Mn3OF5 (P-1, no. 2) was studied in r2SCAN+U, where its energy above the hull (EAH) equals 39 meV per atom, its total density of states (TDOS) at EF equals 0.15 per eV per atom, its γ_band equals 3.24 mJ/(mol K²) and its volumetric mass density equals 4.12 g cm⁻³.
Ga4NiNd (Cmcm, no. 63) was studied in DFT (r2SCAN), where its energy above the hull (EAH) equals 30 meV per atom, its total density of states (TDOS) at EF equals 0.32 per eV per atom, its γ_band equals 4.56 mJ/(mol K²) and its volumetric mass density equals 7.59 g cm⁻³.
ZnHf4P (I422, no. 97) was studied in DFT (r2SCAN), where its energy above the hull (EAH) equals 0.0 meV per atom, its cohesive energy (E_coh) equals 5.72 eV atom⁻¹, its total density of states (TDOS) at EF equals 0.78 per eV per atom, its γ_band equals 11.04 mJ/(mol K²), its volumetric mass density equals 12.15 g cm⁻³ and its DFT+SOC formation energy equals -0.669 eV atom⁻¹.
Hg2TcO4 (I-42m) was studied in r2SCAN+rVV10, where its energy above the hull (EAH) equals 72 meV per atom, its cohesive energy (E_coh) equals 3.79 eV atom⁻¹, its total density of states (TDOS) at EF equals 0.11 per eV per atom, its γ_band equals 1.89 mJ/(mol K²), its volumetric mass density equals 8.16 g cm⁻³ and its DFT+SOC formation energy equals -0.991 eV atom⁻¹.
Ga6Zr2Sc (P6/mmm, no. 191) was studied in DFT (r2SCAN), where its energy above the hull (EAH) equals 61 meV per atom, its cohesive energy (E_coh) equals 4.18 eV atom⁻¹, its total density of states (TDOS) at EF equals 0.34 per eV per atom, its γ_band equals 7.29 mJ/(mol K²) and its volumetric mass density equals 6.68 g cm⁻³.
IrLaCaGe2 (C2/m, no. 12) was studied in DFT (r2SCAN), where its energy above the hull (EAH) equals 37 meV per atom, its cohesive energy (E_coh) equals 5.02 eV atom⁻¹, its total density of states (TDOS) at EF equals 0.52 per eV per atom, its γ_band equals 6.15 mJ/(mol K²), its volumetric mass density equals 7.31 g cm⁻³ and its DFT+SOC formation energy equals -0.839 eV atom⁻¹.
LiBaHgF6 (P312) was studied in DFT (r2SCAN), where its energy above the hull (EAH) equals 76 meV per atom, its cohesive energy (E_coh) equals 3.64 eV atom⁻¹, its total density of states (TDOS) at EF equals 0.79 per eV per atom, its γ_band equals 16.74 mJ/(mol K²), its volumetric mass density equals 5.18 g cm⁻³ and its DFT+SOC formation energy equals -2.609 eV atom⁻¹.
RbTl2ZrI8 (P-1) was studied in r2SCAN+rVV10, where its energy above the hull (EAH) equals 30 meV per atom, its cohesive energy (E_coh) equals 2.91 eV atom⁻¹, its total density of states (TDOS) at EF equals 0.04 per eV per atom, its γ_band equals 1.2 mJ/(mol K²), its volumetric mass density equals 5.54 g cm⁻³ and its DFT+SOC formation energy equals -0.939 eV atom⁻¹.
GaPd4La2Ge3 (P-4m2, no. 115) was studied in DFT (r2SCAN), where its energy above the hull (EAH) equals 0.0 meV per atom, its cohesive energy (E_coh) equals 4.77 eV atom⁻¹, its total density of states (TDOS) at EF equals 0.57 per eV per atom, its γ_band equals 13.4 mJ/(mol K²) and its volumetric mass density equals 8.46 g cm⁻³.
Within DFT (r2SCAN), Ba2LaIr3O12 (R-3m) is found to have an energy above the hull (EAH) of 42 meV per atom, a cohesive energy (E_coh) of 5.29 eV atom⁻¹, a total density of states (TDOS) at EF of 0.16 per eV per atom, a γ_band of 6.8 mJ/(mol K²), a volumetric mass density of 7.84 g cm⁻³ and a DFT+SOC formation energy of -1.780 eV atom⁻¹.
Th5AsS4 (Immm, no. 71) was studied in DFT (r2SCAN), where its energy above the hull (EAH) equals 9 meV per atom, its cohesive energy (E_coh) equals 6.38 eV atom⁻¹, its total density of states (TDOS) at EF equals 0.62 per eV per atom, its γ_band equals 14.7 mJ/(mol K²), its volumetric mass density equals 9.36 g cm⁻³ and its DFT+SOC formation energy equals -1.932 eV atom⁻¹.
CuPdV3 (I4mm, no. 107) was studied in DFT (r2SCAN), where its energy above the hull (EAH) equals 0.0 meV per atom, its cohesive energy (E_coh) equals 4.53 eV atom⁻¹, its total density of states (TDOS) at EF equals 0.84 per eV per atom, its γ_band equals 9.85 mJ/(mol K²) and its volumetric mass density equals 7.99 g cm⁻³.
Mg3MnPd4 (P4/mmm) was studied in DFT (r2SCAN), where its energy above the hull (EAH) equals 17 meV per atom, its cohesive energy (E_coh) equals 3.75 eV atom⁻¹, its total density of states (TDOS) at EF equals 0.27 per eV per atom, its γ_band equals 5.20 mJ/(mol K²) and its volumetric mass density equals 7.41 g cm⁻³.
Ag7Sr3Sb4 (C2/m, no. 12) was studied in DFT (r2SCAN), where its energy above the hull (EAH) equals 62 meV per atom, its cohesive energy (E_coh) equals 3.05 eV atom⁻¹, its total density of states (TDOS) at EF equals 0.13 per eV per atom, its γ_band equals 4.2 mJ/(mol K²), its volumetric mass density equals 7.32 g cm⁻³ and its DFT+SOC formation energy equals -0.502 eV atom⁻¹.
SrRhGe3 (I4mm) was studied in DFT (r2SCAN), where its energy above the hull (EAH) equals 0.0 meV per atom, its cohesive energy (E_coh) equals 4.38 eV atom⁻¹, its total density of states (TDOS) at EF equals 0.33 per eV per atom, its γ_band equals 3.85 mJ/(mol K²) and its volumetric mass density equals 6.75 g cm⁻³.
AlAuCuZr (P-6m2, no. 187) was studied in DFT (r2SCAN), where its energy above the hull (EAH) equals 26 meV per atom, its cohesive energy (E_coh) equals 4.66 eV atom⁻¹, its total density of states (TDOS) at EF equals 0.50 per eV per atom, its γ_band equals 4.68 mJ/(mol K²), its volumetric mass density equals 9.29 g cm⁻³ and its DFT+SOC formation energy equals -0.533 eV atom⁻¹.